Calculated properties

When C2MoY (Pnma, #62) is calculated with r2SCAN meta-GGA, the modulus of elasticity in shear is 111 GPa, the elastic modulus is 283 GPa, the Poisson ratio is 0.27, the density is 6.66 g/cc, the K is 204 GPa and the universal anisotropy index A^U is 0.12.